DFT-PBEsol predicts that Na2Li2RhO4 [C2/m] has a cell volume of 198.4 Å³, a number of atoms in the cell of 18 and a volume per atom of 11.02 Å³.
DFT-PBEsol gives Ru4Co3NiAl8 [I4/mmm] a cell volume (Z = 2) of 395.2 Å³.
DFT-PBE predicts that W2InLiO8 [No. 3] has a cell volume (Z = 1) of 144.0 Å³.
rev-vdW-DF2 gives SnTl2As2S6 [No. 147] a volume of the conventional unit cell (11 atoms) of 282.3 Å³ and a volume per atom of 25.66 Å³.
r²SCAN+rVV10 gives Zn2GdLiN16H32Cl8 [No. 10] a cell volume of 577.8 Å³ and a number of formula units Z of 1.
rev-vdW-DF2 predicts that CdI2-type CoO2 has a unit cell volume (Z = 1) of 28.52 Å³ and a volume per atom of 9.505 Å³.
DFT-PBE gives TeSe2 [No. 1] (remark: doubtful: it relaxed to a cell whose proportions differ from the given one's by over 8%) a unit cell volume (3 atoms) of 89.94 Å³.
PET-OMAD-S (machine-learned potential) predicts that Ru2Sr3O5Br2 [No. 139] has a cell volume V of 401.8 Å³, a number of formula units Z of 2 and a volume per atom of 16.74 Å³.
DFT (r2SCAN) gives TiHfN2 [No. 166] a conventional cell volume (hexagonal axes) of 127.2 Å³ and a number of atoms in the cell of 12.
DFT-PBEsol predicts that CsAsS3 [No. 71] has a volume of the unit cell (Z = 4) of 604.7 Å³ and a volume per atom of 30.24 Å³.
DFT-PBE gives Li4BeN2 [R-3m] a unit cell volume (hexagonal axes) of 197.6 Å³ and a number of formula units Z of 3.
DFT (r2SCAN) predicts that AlGaTa4C2 [No. 187] has a unit cell volume of 113.7 Å³, a number of formula units Z of 1 and a volume per atom of 14.21 Å³.
DFT (r2SCAN) gives BiSr3O5 [No. 1] a unit cell volume of 308.9 Å³ and a number of formula units Z of 2.
DFT (r2SCAN) predicts that Sr3CdS4 [P-43m] has a conventional cell volume (8 atoms) of 269.4 Å³.
DFT (r2SCAN) predicts that Sr6Ge [No. 129] has a unit-cell volume of 3501 Å³, a number of formula units Z of 10 and a volume per atom of 50.01 Å³.
r²SCAN+rVV10 predicts that YMgAsSe [Pmmn] has a unit-cell volume of 182.3 Å³ and a number of atoms in the cell of 8.
EAM (force field) predicts that L11 CuAu (remark: doubtful: it relaxed to a cell whose proportions differ from the given one's by over 8%) has a cell volume V (hexagonal axes) of 83.45 Å³ and a number of atoms in the cell of 6.
DFT-PBEsol predicts that AlGeTaO6 [P42nm] has a volume of the unit cell (18 atoms) of 180.5 Å³.
DFT-PBEsol gives Sr4Sc2C [I41/amd] a volume of the unit cell (Z = 4) of 965.1 Å³.
PET-OMAD-S (machine-learned potential) predicts that Nb3Mo4 [C2/m] has a unit cell volume of 226.6 Å³ and a number of atoms in the cell of 14.
rVV10 predicts that Mn2Ir4InAl [P4/mmm] has a cell volume of 120.4 Å³ and a number of formula units Z of 1.
r²SCAN+U gives tetragonal Cr2FeO4 a cell volume (Z = 4) of 296.2 Å³.
DFT (r2SCAN) gives Ga3Zn7 [No. 12] a volume of the unit cell of 314.0 Å³ and a number of formula units Z of 2.
optB88-vdW gives ErCl3 [No. 12] a unit cell volume of 466.6 Å³ and a number of formula units Z of 4.